DFT results

| Formula | Symmetry | Case | Functional | Remark | Result |
|---|---|---|---|---|---|
| Cu2ScInO4 | P-3m1 | electrons | HSE06 with spin–orbit coupling | - | thermoelectric power at 300 K and a carrier density of 1e+18 cm⁻³ -418 μV/K; thermoelectric power at 300 K and a carrier density of 1e+19 cm⁻³ -227 μV/K; thermoelectric power at 300 K and a carrier density of 1e+20 cm⁻³ -81 μV/K |
| Nd4Cu2O7 | C2/m | holes | r²SCAN with spin–orbit coupling | - | thermoelectric power at 300 K and a carrier density of 1e+18 cm⁻³ 686 μV/K; thermoelectric power at 300 K and a carrier density of 1e+19 cm⁻³ 488 μV/K; thermoelectric power at 300 K and a carrier density of 1e+20 cm⁻³ 289 μV/K; thermoelectric power at 300 K and a carrier density of 1e+21 cm⁻³ 99 μV/K |
| La2GeI2 | P-3m1, #164 | conduction-band electrons | r²SCAN with spin–orbit coupling | The undoped crystal's own electrons and holes change the coefficient by 10 μV/K or more up to 10¹⁹ per cm³ at 600 K and up to 10²⁰ at 900 K, and the second set's often at heavier doping and lower temperature too. Those values hang on the gap, and on giving electrons and holes the same relaxation time. r2SCAN usually makes a gap too narrow. HSE06 gives these bands a gap of 0.55 eV | thermoelectric power at 300 K and a carrier density of 1e+18 cm⁻³ -521 μV/K; thermoelectric power at 300 K and a carrier density of 1e+19 cm⁻³ -325 μV/K; thermoelectric power at 300 K and a carrier density of 1e+20 cm⁻³ -149 μV/K; thermoelectric power at 300 K and a carrier density of 1e+21 cm⁻³ -36 μV/K |
| stannite Cu2BeSnS4 | - | p-type carriers | HSE06 with spin–orbit coupling | - | thermoelectric power at 300 K and a carrier density of 1e+18 cm⁻³ 534 μV/K; thermoelectric power at 300 K and a carrier density of 1e+19 cm⁻³ 337 μV/K; thermoelectric power at 300 K and a carrier density of 1e+20 cm⁻³ 155 μV/K; thermoelectric power at 300 K and a carrier density of 1e+21 cm⁻³ 55 μV/K |
| chalcopyrite ZnSiAs2 | I-42d, #122 | p-type carriers | r²SCAN with spin–orbit coupling | - | thermoelectric power at 300 K and a carrier density of 1e+18 cm⁻³ 390 μV/K; thermoelectric power at 300 K and a carrier density of 1e+19 cm⁻³ 222 μV/K; thermoelectric power at 300 K and a carrier density of 1e+20 cm⁻³ 111 μV/K; thermoelectric power at 300 K and a carrier density of 1e+21 cm⁻³ 43 μV/K |
| β-HfNI | - | conduction-band electrons | r²SCAN with spin–orbit coupling | The undoped crystal's own electrons and holes change the coefficient by 10 μV/K or more up to 10¹⁹ per cm³ at 900 K, and the second set's often at heavier doping and lower temperature too. Those values hang on the gap, and on giving electrons and holes the same relaxation time. r2SCAN usually makes a gap too narrow. HSE06 gives these bands a gap of 1.32 eV | thermoelectric power at 300 K and a carrier density of 1e+18 cm⁻³ -593 μV/K; thermoelectric power at 300 K and a carrier density of 1e+19 cm⁻³ -394 μV/K; thermoelectric power at 300 K and a carrier density of 1e+20 cm⁻³ -196 μV/K; thermoelectric power at 300 K and a carrier density of 1e+21 cm⁻³ -36 μV/K |
| GaAl3O6 | R-3, #148 | conduction-band electrons | HSE06 with spin–orbit coupling | - | thermoelectric power at 300 K and a carrier density of 1e+18 cm⁻³ -369 μV/K; thermoelectric power at 300 K and a carrier density of 1e+19 cm⁻³ -182 μV/K; thermoelectric power at 300 K and a carrier density of 1e+20 cm⁻³ -53 μV/K |
| Ba3WO6 | C2/m, #12 | conduction-band electrons | r²SCAN with spin–orbit coupling | - | thermoelectric power at 300 K and a carrier density of 1e+18 cm⁻³ -480 μV/K; thermoelectric power at 300 K and a carrier density of 1e+19 cm⁻³ -286 μV/K; thermoelectric power at 300 K and a carrier density of 1e+20 cm⁻³ -123 μV/K; thermoelectric power at 300 K and a carrier density of 1e+21 cm⁻³ -60 μV/K |